First-principles data

r2SCAN run on SrNiZnGe2 (I-4m2) finished: number of 3d electrons per nickel atom in filled states = 9.0, occupied Ni 3d band center relative to the Fermi level = -1.57 eV, number of 3d electrons per zinc atom in filled states = 9.9, occupied Zn 3d band center relative to the Fermi level = -7.71 eV, number of 4s electrons per germanium atom in filled states = 1.6, occupied Ge 4s band center relative to the Fermi level = -8.82 eV